## tetragonal Ni2Pt3Au (P4/mmm, tetragonal)
r2SCAN results
total spin moment: 2.96 μB per formula unit

## trigonal Li2HfNb6O11 (P-3m1, trigonal)
r2SCAN0 results
magnetic moment: 0.00 μB per formula unit

## Ca3TlAs (Cmcm)
r2SCAN results
magnetic moment per formula unit: 0.00 μB

## tetragonal Zr2Pt2InSb (P-4m2, tetragonal)
r2SCAN results
magnetic moment per formula unit: 0.00 μB

## orthorhombic VPd3 (Fmmm, orthorhombic)
TPSS results
magnetic moment per formula unit: 0.00 μB

## PrPt4In (F-43m)
r2SCAN results
remark: 4f moments left out
magnetic moment: 0.00 μB/formula unit

## rhombohedral Sc2BiS (R-3m, rhombohedral)
r2SCAN+rVV10 results
magnetic moment: 0.00 μB per formula unit

## tetragonal CaMnBi2 (P4/nmm, tetragonal)
PBEsol results
net magnetic moment: 0.00 μB per formula unit

## rhombohedral Cu4Zn3Ga2 (R-3m, rhombohedral)
r2SCAN results
M_tot: 0.00 μB per formula unit

## tetragonal SrCaTl4In2 (I4/mmm, tetragonal)
r2SCAN results
magnetic moment: 0.00 μB/formula unit

## tetragonal CoPt6Si (P4/mmm, tetragonal)
PBEsol results
magnetic moment: 0.00 μB/formula unit

## tetragonal YBeC4 (I4_1/amd, tetragonal)
r2SCAN results
magnetic moment: 0.00 μB per formula unit